Formula  Space group  Method  Bulk elastic modulus [GPa]
FeKNaO10Si4  P-1  r2SCAN+U  54
Mn3Sn2  Pnma  r2SCAN meta-GGA  67
CaMg3Sr2  P4/mmm  DFT (PBEsol)  22
Au3Mg2Sc  P4/mmm  r2SCAN meta-GGA  95
AuRbTe  P6_3/mmc  r2SCAN+rVV10  34
BiInNSr2  P4/mmm  r2SCAN+rVV10  54
La2S3Sc  P-3m1  r2SCAN meta-GGA  89
O24P6Ta3W  R3  r2SCAN+U  64